Computed values

Calculations on a La substitutional on Sr in monoclinic SrSc2F8 [C2/m, #12] with r²SCAN with HSE06 band edges (remark: further charges may be stable) yield an unpaired-spin count for q = +1 of 0.00 and an unpaired-spin count for q = 0 of 1.
With r²SCAN with HSE06 band edges, we obtain for N on O's site in SrCaO2 [I41/amd] an unpaired-spin count for q = +3 of 0.00, an unpaired-spin count for q = +2 of 1, an unpaired-spin count for q = +1 of 2, an unpaired-spin count for q = 0 of 1 and an unpaired-spin count for q = -1 of 0.00.
Calculations on an O substitutional on N in orthorhombic Sr2TaN3 [Cmc21, #36] (Wyck. 8b, frac. coords. 0.14 0.2 0.53) with r²SCAN with HSE06 band edges (remark: further charges may be stable) yield an unpaired-spin count for q = +1 of 0.00 and an unpaired-spin count for q = 0 of 1.
With r²SCAN+rVV10 with HSE06 band edges, we obtain for H vacancy in CdC4N2H4Cl2 [C2/m] an unpaired-spin count for q = +1 of 0.00, an unpaired-spin count for q = 0 of 1 and an unpaired-spin count for q = -1 of 0.00.
Calculations on a Ni substitutional on Zn in triclinic ZnIn2TeSe3 [P1, #1] with r²SCAN+rVV10 with HSE06 band edges yield an unpaired-spin count for q = +1 of 3, an unpaired-spin count for q = 0 of 2 and an unpaired-spin count for q = -1 of 1.
With r²SCAN with HSE06 band edges, we obtain for a Cu-on-Hg antisite defect in tetragonal Cu2HgO4 [I41/a, #88] an unpaired-spin count for q = 0 of 1 and an unpaired-spin count for q = -1 of 0.00.
Calculations on a vanadium substitutional on Ga in orthorhombic BaGa2Se4 [Cccm, #66] with r²SCAN+rVV10 with HSE06 band edges yield an unpaired-spin count for q = +1 of 1, an unpaired-spin count for q = 0 of 2 and an unpaired-spin count for q = -1 of 3.
With r²SCAN+rVV10 with HSE06 band edges, we obtain for an O-on-Sb antisite defect in anti-Ruddlesden-Popper Ca4Sb2O [I4/mmm, #139] an unpaired-spin count for q = +1 of 0.00, an unpaired-spin count for q = 0 of 1 and an unpaired-spin count for q = -1 of 0.00.
Calculations on F on S's site in SiS2 [P21/c] (site 4e at 0.25 0.14 0.49) with r²SCAN+rVV10 with HSE06 band edges yield an unpaired-spin count for q = +1 of 0.00, an unpaired-spin count for q = 0 of 1 and an unpaired-spin count for q = -1 of 0.00.
With r²SCAN with HSE06 band edges, we obtain for a Ba substitutional on Sr in NaCl-type strontium monoxide an unpaired-spin count for q = +1 of 1 and an unpaired-spin count for q = 0 of 0.00.
Calculations on interstitial Hf in cubic hafnium oxysulfide [P213, #198] with r²SCAN with HSE06 band edges (remark: further charges may be stable) yield an unpaired-spin count for q = +4 of 0.00, an unpaired-spin count for q = +3 of 1, an unpaired-spin count for q = +2 of 0.00, an unpaired-spin count for q = +1 of 1, an unpaired-spin count for q = 0 of 0.00 and an unpaired-spin count for q = -3 of 3.
Calculations on a Zr substitutional on La in H-type lanthanum pyrosilicate [P-1, #2] (2i position, fractional coordinates 0.24, 0.72, 0.35) with r²SCAN with HSE06 band edges (remark: further charges may be stable) yield an unpaired-spin count for q = +1 of 0.00, an unpaired-spin count for q = 0 of 1 and an unpaired-spin count for q = -2 of 1.
With r²SCAN with HSE06 band edges, we obtain for O vacancy in Ba3ZnON2 [P4/mmm] (remark: further charges may be stable) an unpaired-spin count for q = +1 of 1 and an unpaired-spin count for q = 0 of 0.00.
Calculations on an Y vacancy in double perovskite Sr2YSbO6 with r²SCAN with HSE06 band edges yield an unpaired-spin count for q = +3 of 0.00, an unpaired-spin count for q = +1 of 0.00, an unpaired-spin count for q = 0 of 1, an unpaired-spin count for q = -1 of 0.00, an unpaired-spin count for q = -2 of 1 and an unpaired-spin count for q = -3 of 0.00.
With r²SCAN with HSE06 band edges, we obtain for interstitial O in ferroelectric lithium metaniobate (remark: further charges may be stable) an unpaired-spin count for q = +2 of 0.00, an unpaired-spin count for q = +1 of 1, an unpaired-spin count for q = 0 of 0.00 and an unpaired-spin count for q = -2 of 0.00.
Calculations on a F substitutional on O in triclinic C16H13ClO2S [P-1, #2] (2i position, fractional coordinates 0.31, 0.68, 0.3) with r²SCAN+rVV10 with HSE06 band edges yield an unpaired-spin count for q = +1 of 0.00, an unpaired-spin count for q = 0 of 1 and an unpaired-spin count for q = -1 of 0.00.
With r²SCAN with HSE06 band edges, we obtain for a Ge vacancy in monoclinic Ca4GeN4 [P21/c, #14] an unpaired-spin count for q = +4 of 0.00, an unpaired-spin count for q = +3 of 1, an unpaired-spin count for q = +2 of 0.00, an unpaired-spin count for q = +1 of 1, an unpaired-spin count for q = 0 of 0.00 and an unpaired-spin count for q = -1 of 1.
Calculations on an O substitutional on F in monoclinic BaZnGaF7 [P21/c, #14] (4e site (0.02, 0.52, 0.73)) with r²SCAN with HSE06 band edges yield an unpaired-spin count for q = +1 of 2, an unpaired-spin count for q = 0 of 1 and an unpaired-spin count for q = -1 of 0.00.
Calculations on Zn on Si's site in alpha-quartz SiO2 [P3221] with r²SCAN with HSE06 band edges (remark: further charges may be stable) yield an unpaired-spin count for q = 0 of 2, an unpaired-spin count for q = -1 of 1 and an unpaired-spin count for q = -2 of 0.00.
Calculations on a Li substitutional on Hg in tetragonal MgHgZn2Se4 [I-42m, #121] with r²SCAN+rVV10 with HSE06 band edges (remark: further charges may be stable) yield an unpaired-spin count for q = 0 of 1 and an unpaired-spin count for q = -1 of 0.00.
Calculations on a Ti vacancy in triclinic Ca4TiN4 [P-1, #2] with r²SCAN with HSE06 band edges yield an unpaired-spin count for q = -2 of 0.00 and an unpaired-spin count for q = -4 of 0.00.
Calculations on a F substitutional on S in monoclinic PdGeS3 [C2/m, #12] (4i position, fractional coordinates 0.13, 0, 0.97) with r²SCAN+rVV10 with HSE06 band edges yield an unpaired-spin count for q = +1 of 0.00, an unpaired-spin count for q = 0 of 1 and an unpaired-spin count for q = -1 of 0.00.
Calculations on interstitial Li in monoclinic lithium orthoantimonate [P2/c, #13] with r²SCAN with HSE06 band edges yield an unpaired-spin count for q = +1 of 0.00 and an unpaired-spin count for q = 0 of 1.
With r²SCAN+rVV10 with HSE06 band edges, we obtain for Cd vacancy in Mg2CdTe3 [Cc] an unpaired-spin count for q = +2 of 0.00, an unpaired-spin count for q = -1 of 1 and an unpaired-spin count for q = -2 of 0.00.